N12 gives SrCaSc₂N₂O₂ (Pm, No. 6) an atomic volume of 16.2 Å^3/atom. r2SCAN gives Ru₃Al (Fm3̄m, No. 225) (remark: without LO-TO splitting) a top zone-centre optical mode of 307 cm-1.